Calculated properties

crystal	space group	method	linear specific heat coefficient at the r2SCAN level [mJ/(mol K²)]
Hf2CS MAX phase	P63/mmc	r2SCAN with the coupling to phonons	1.54